Calculated properties

Crystal & Space group & Theory & Bulk modulus [GPa] \\
\hline
příbramite (copper antimony diselenide) & #62 & r²SCAN+rVV10 & 49 \\